DFT results

CdNaPS4 (I-4) / MACE-MPA-0 (machine-learned potential) / cell volume V (Z = 2) 377.2 Å³
Ag4Ti (I4/m) / r2SCAN / volume of the conventional unit cell (10 atoms) 168.3 Å³
Mg2SeTe (I-42d) / revTPSS / unit cell volume 480.9 Å³ / number of formula units Z 4 / volume per atom 30.05 Å³
α-copper(II) orthovanadate / r2SCANh / cell volume V (Z = 1) 154.7 Å³ / volume per atom 11.90 Å³
WBO4 (I41/amd) / r2SCAN / cell volume (Z = 4) 212.4 Å³ / volume per atom 8.850 Å³
4H-SiC (P63mc) / r2SCAN / cell volume 82.56 Å³ / number of atoms in the cell 8
HgCd3S2Se2 (Pmm2) / Stillinger-Weber (force field) / volume of the unit cell (8 atoms) 210.5 Å³ / volume per atom 26.31 Å³
Al3Ga2As5 (I-4m2) / r2SCAN+D3(BJ)+SOC / cell volume V (20 atoms) 450.3 Å³ / volume per atom 22.51 Å³